DFT results

Co1 Ir2 Ru2 (space group Immm) / DFT (PBEsol) / conventional cell volume: 130.5 Å³ / number of formula units Z: 2
O1 Zr3 (space group P6<sub>3</sub>/mmc) / DFT (r2SCAN) / conventional cell volume: 144.6 Å³ / number of formula units Z: 2
rock-salt LaS (space group Fm-3m) / PBE+D3 / unit-cell volume (8 atoms): 196.9 Å³
CoMoF6 (space group R-3) / r²SCAN+U / unit cell volume (hexagonal axes): 319.4 Å³ / number of formula units Z: 3